{"formula": "(ScxIn1−x)2Si2O7 (x = 0.65)", "sg": "C2/m, No. 12", "case": "random mixed crystal", "xc": "r2SCAN", "avg. NN spacing (Sc–O) [Å]": 2.13, "avg. NN spacing (In–O) [Å]": 2.17}
{"formula": "CrxZr1−xB2 (x = 0.5)", "sg": "P6/mmm, No. 191", "case": "random mixed crystal", "xc": "r2SCAN", "avg. NN spacing (Cr–B) [Å]": 2.43, "avg. NN spacing (Zr–B) [Å]": 2.48}
{"formula": "VxTi1−xO2 (x = 0.5)", "sg": "Pnma, No. 62", "case": "random mixed crystal", "xc": "r2SCAN+U", "avg. NN spacing (V–O) [Å]": 1.94, "avg. NN spacing (Ti–O) [Å]": 1.97}